| Crystal | Space group | System | Method | Sommerfeld parameter γ [mJ/(mol K²)] |
|---|---|---|---|---|
| BiTiO₃ | No. 221 | - | PBEsol+DMFT | 3.845 |
| Ni₄Ru | No. 71 | - | PBEsol+DMFT | 27.745 |
| Cu₄Ti₃ | No. 139 | - | PBEsol+DMFT | 16.163 |
| Hf2ZrTiN4 | Pmmm | - | PBEsol+DMFT | 7.648 |
| Sn₂Rh | No. 64 | +1% [100] uniaxial strain | PBEsol+DMFT | 2.406 |
| NiPtCoSi₃ | No. 25 | - | PBEsol+DMFT | 8.742 |
| YVGe | P4/nmm | (100) surface, 3.9 Å film | PBEsol+DMFT | 31.35 |
| Co₂NbMg | No. 225 | - | PBEsol+DMFT | 19.132 |